First-principles data

When MgCaSi3 in #31 is calculated with DFT-LDA, the volume of the conventional unit cell is 216.8 Å³ and the number of formula units Z is 2. When AlNaPH in #186 is calculated with r²SCAN, the cell volume (Z = 2) is 138.6 Å³ and the volume per atom is 17.32 Å³. We ran r²SCAN on YbPo2 in #140 and found that its volume of the unit cell (12 atoms) is 399.5 Å³ and its volume per atom is 33.29 Å³. When AlIn6As7 in #119 is calculated with PET-MAD-S 1.6 (machine-learned potential), the unit-cell volume (Z = 2) is 771.3 Å³. We ran HISS on InAl3Ag4Sc4 in #44 and found that its unit-cell volume (24 atoms) is 467.7 Å³. When Sn2Pb5Ca in #139 is calculated with GGA-PBE, the unit cell volume (16 atoms) is 487.8 Å³. We ran r²SCAN on Mo6InGd3O24 in #1 and found that its cell volume V is 460.4 Å³ and its number of formula units Z is 1. We ran GGA-PBEsol on Ga2CaSe2Te2 in #66 and found that its unit cell volume (Z = 4) is 770.4 Å³ and its volume per atom is 27.52 Å³. We ran r²SCAN on KB2SbO6 in R-3 and found that its unit cell volume (hexagonal axes) is 377.0 Å³ and its number of formula units Z is 3. When VCr3O6 in #146 is calculated with r2SCAN+U, the conventional cell volume (hexagonal axes, Z = 3) is 294.9 Å³. We ran r²SCAN on SnZnNiMn6 in #156 and found that its volume of the conventional unit cell (9 atoms) is 133.7 Å³. We ran BLYP on alpha-titanium in #194 and found that its cell volume V is 35.58 Å³ and its number of atoms in the cell is 2. We ran PET-OMat-S+D3(BJ) (machine-learned potential) on GaIn3Se3S in #26 and found that its unit-cell volume (16 atoms) is 439.5 Å³. When Mo3Nb5 in #155 is calculated with GGA-PBEsol, the conventional cell volume (hexagonal axes) is 408.7 Å³ and the number of atoms in the cell is 24. When SnBePb2Te4 in #10 is calculated with SevenNet-l3i5 (machine-learned potential), the unit cell volume is 247.5 Å³, the number of atoms in the cell is 8 and the volume per atom is 30.94 Å³. We ran PET-OMat-S (machine-learned potential) on AgCu2In5 in Cm and found that its unit-cell volume (Z = 2) is 344.4 Å³. When cubic vanadium nitride is calculated with DFT-LDA, the unit cell volume is 66.78 Å³ and the number of atoms in the cell is 8. We ran GGA-PBEsol on NbTa2SiC4 in #156 and found that its unit cell volume (8 atoms) is 103.6 Å³. We ran optB88-vdW on K6H4IBr in #12 and found that its cell volume is 676.9 Å³ and its number of formula units Z is 2. When NiCoFe in #44 is calculated with EAM (force field), the unit cell volume (6 atoms) is 67.19 Å³ and the volume per atom is 11.20 Å³. When InGd in #221 is calculated with r²SCAN, the unit cell volume is 54.43 Å³ and the number of atoms in the cell is 2. When xenotime yttrium phosphate is calculated with GGA-PBE, the unit-cell volume is 293.7 Å³, the number of formula units Z is 4 and the volume per atom is 12.24 Å³. When Sn2CSi9 in #143 is calculated with GFN1-xTB (tight binding), the volume of the conventional unit cell is 248.5 Å³ and the number of atoms in the cell is 12. We ran r²SCAN on Mg3Sr2O5 in #63 and found that its cell volume V is 1026 Å³, its number of formula units Z is 8 and its volume per atom is 12.83 Å³. When W6Nb5Ta in #8 is calculated with PET-OMat-S (machine-learned potential), the cell volume V (Z = 2) is 410.8 Å³. We ran r²SCAN on Rh3Ti2 in #139 and found that its cell volume is 146.6 Å³, its number of formula units Z is 2 and its volume per atom is 14.66 Å³. When Co2ZrSi2 in I4/mmm is calculated with PET-OMAD-S (machine-learned potential), the volume of the conventional unit cell is 131.4 Å³, the number of atoms in the cell is 10 and the volume per atom is 13.14 Å³. When Mo4RhCr3Cu6O24 in #148 is calculated with r²SCAN, the volume of the unit cell (hexagonal axes, Z = 3) is 1182 Å³. When MgZnSSe in R3m is calculated with MACE-MPA-0 (machine-learned potential), the unit cell volume (hexagonal axes) is 566.3 Å³, the number of formula units Z is 6 and the volume per atom is 23.60 Å³. We ran PET-OMat-S (machine-learned potential) on La4PAsSb2 in #10 and found that its unit cell volume (8 atoms) is 253.6 Å³. When InAl5NSb5 in P3m1 is calculated with r²SCAN, the unit cell volume (12 atoms) is 325.3 Å³ and the volume per atom is 27.11 Å³. When chalcopyrite cadmium silicon arsenide is calculated with GGA-PBE, the cell volume (16 atoms) is 396.6 Å³ and the volume per atom is 24.79 Å³.